C6H6N4S2 (#14) / r2SCAN+rVV10 / C 2p orbital occupancy per atom: 2.5 / occupied C 2p band centre relative to the VBM: -5.94 eV / H 1s orbital occupancy per atom: 0.5 / occupied H 1s band centre relative to the VBM: -8.20 eV / N 2p orbital occupancy per atom: 3.9 / occupied N 2p band centre relative to the VBM: -5.51 eV
SmFeSb3 (Pbcm) / r2SCAN / Sb 5p orbital occupancy per atom: 3.5 / occupied Sb 5p band centre relative to E_F: -3.07 eV
hafnium palladium phosphide Hf2Pd8P (#71) / r2SCAN / Hf 5d orbital occupancy per atom: 2.7 / occupied Hf 5d band centre relative to E_F: -3.28 eV / Pd 4d orbital occupancy per atom: 9.2 / occupied Pd 4d band centre relative to E_F: -3.52 eV / P 3p orbital occupancy per atom: 3.5 / occupied P 3p band centre relative to E_F: -5.26 eV
intermetallic PtSnBi3 (#12) / r2SCAN+rVV10 / Pt 5d orbital occupancy per atom: 9.0 / occupied Pt 5d band centre relative to E_F: -3.80 eV / Sn 5s orbital occupancy per atom: 1.7 / occupied Sn 5s band centre relative to E_F: -6.85 eV / Sn 5p orbital occupancy per atom: 2.3 / occupied Sn 5p band centre relative to E_F: -3.19 eV
Ni6CuAl5 (Immm) / r2SCAN / Ni 3d orbital occupancy per atom: 9.0 / occupied Ni 3d band centre relative to E_F: -2.27 eV / Cu 3d orbital occupancy per atom: 9.7 / occupied Cu 3d band centre relative to E_F: -3.08 eV / Al 3p orbital occupancy per atom: 2.5 / occupied Al 3p band centre relative to E_F: -4.47 eV
intermetallic BaCu4Al2 (#140) / r2SCAN / Ba 5p orbital occupancy per atom: 5.9 / occupied Ba 5p band centre relative to E_F: -13.49 eV / Cu 3d orbital occupancy per atom: 9.7 / occupied Cu 3d band centre relative to E_F: -3.23 eV / Al 3p orbital occupancy per atom: 2.8 / occupied Al 3p band centre relative to E_F: -2.69 eV
Rb2NpTaS6 (R-3m) / r2SCAN+rVV10 / S 3p orbital occupancy per atom: 4.5 / occupied S 3p band centre relative to the VBM: -2.37 eV
strontium rhodium platinum germanide Sr2RhPt3Ge4 (#115) / r2SCAN / Ge 4p orbital occupancy per atom: 3.0 / occupied Ge 4p band centre relative to E_F: -3.66 eV
intermetallic VZn2 (#139) / r2SCAN / V 3d orbital occupancy per atom: 4.2 / occupied V 3d band centre relative to E_F: -1.56 eV / Zn 3d orbital occupancy per atom: 10 / occupied Zn 3d band centre relative to E_F: -7.66 eV
barium indium silicide Ba8In2Si (#12) / r2SCAN / Si 3p orbital occupancy per atom: 4.2 / occupied Si 3p band centre relative to E_F: -1.32 eV
gadolinium gallium oxide Gd3Ga5O12 (#230) / r2SCAN / Ga 4p orbital occupancy per atom: 0.8 / occupied Ga 4p band centre relative to the VBM: -3.00 eV / O 2p orbital occupancy per atom: 4.9 / occupied O 2p band centre relative to the VBM: -1.79 eV
intermetallic ZnGaSn2 (#160) / r2SCAN / Sn 5s orbital occupancy per atom: 1.6 / occupied Sn 5s band centre relative to E_F: -6.96 eV / Sn 5p orbital occupancy per atom: 2.7 / occupied Sn 5p band centre relative to E_F: -3.25 eV
VPt6Zn (P4/mmm) / r2SCAN / V 3d orbital occupancy per atom: 3.7 / occupied V 3d band centre relative to E_F: -2.39 eV / Pt 5d orbital occupancy per atom: 9.0 / occupied Pt 5d band centre relative to E_F: -3.67 eV / Zn 3d orbital occupancy per atom: 10 / occupied Zn 3d band centre relative to E_F: -7.21 eV
manganese tantalum telluride MnTaTe4 (#12) / r2SCAN+rVV10 / Mn 3d orbital occupancy per atom: 5.5 / occupied Mn 3d band centre relative to E_F: -3.44 eV / Ta 5d orbital occupancy per atom: 3.9 / occupied Ta 5d band centre relative to E_F: -2.92 eV / Te 5s orbital occupancy per atom: 1.9 / occupied Te 5s band centre relative to E_F: -11.36 eV
calcium palladium arsenide CaPdAs2 (#63) / r2SCAN / Pd 4d orbital occupancy per atom: 9.2 / occupied Pd 4d band centre relative to E_F: -3.76 eV / As 4s orbital occupancy per atom: 1.8 / occupied As 4s band centre relative to E_F: -11.16 eV / As 4p orbital occupancy per atom: 3.8 / occupied As 4p band centre relative to E_F: -3.53 eV
intermetallic La5YCu6 (#71) / r2SCAN / Cu 3d orbital occupancy per atom: 9.7 / occupied Cu 3d band centre relative to E_F: -3.07 eV
Zr4ZnGa (I422) / r2SCAN / Zr 4d orbital occupancy per atom: 3.1 / occupied Zr 4d band centre relative to E_F: -1.19 eV / Zn 3d orbital occupancy per atom: 9.9 / occupied Zn 3d band centre relative to E_F: -7.27 eV / Ga 4s orbital occupancy per atom: 1.2 / occupied Ga 4s band centre relative to E_F: -6.73 eV
Sr5In5Sn (P-6m2) / r2SCAN / Sn 5p orbital occupancy per atom: 4.1 / occupied Sn 5p band centre relative to E_F: -1.18 eV
intermetallic Y2Ru2Sn (#15) / r2SCAN / Y 4d orbital occupancy per atom: 1.9 / occupied Y 4d band centre relative to E_F: -2.07 eV / Ru 4d orbital occupancy per atom: 7.5 / occupied Ru 4d band centre relative to E_F: -2.06 eV / Sn 5s orbital occupancy per atom: 1.3 / occupied Sn 5s band centre relative to E_F: -8.03 eV
C21H14O2S (#4) / r2SCAN+rVV10 / S 3p orbital occupancy per atom: 3.9 / occupied S 3p band centre relative to the VBM: -3.21 eV
Ba3InBi3 (Cmce) / r2SCAN+rVV10 / Ba 5p orbital occupancy per atom: 6.0 / occupied Ba 5p band centre relative to the VBM: -13.82 eV / In 5s orbital occupancy per atom: 1.2 / occupied In 5s band centre relative to the VBM: -5.80 eV / In 5p orbital occupancy per atom: 2.1 / Bi 6s orbital occupancy per atom: 1.8
strontium calcium rhodium oxide Sr2CaRh3O8 (#160) / r2SCAN / Rh 4d orbital occupancy per atom: 7.2 / occupied Rh 4d band centre relative to the VBM: -2.76 eV / O 2p orbital occupancy per atom: 5.0 / occupied O 2p band centre relative to the VBM: -3.94 eV
BaCrS3 (P63/mmc) / r2SCAN / Ba 5p orbital occupancy per atom: 6.0 / occupied Ba 5p band centre relative to E_F: -12.51 eV / Cr 3d orbital occupancy per atom: 4.8 / occupied Cr 3d band centre relative to E_F: -2.45 eV / S 3p orbital occupancy per atom: 4.8 / occupied S 3p band centre relative to E_F: -2.40 eV
(SBr3)(AsF6) (#14) / r2SCAN+rVV10 / As 4s orbital occupancy per atom: 0.6 / occupied As 4s band centre relative to the VBM: -9.79 eV / As 4p orbital occupancy per atom: 0.9 / occupied As 4p band centre relative to the VBM: -6.02 eV / S 3p orbital occupancy per atom: 3.0 / occupied S 3p band centre relative to the VBM: -4.60 eV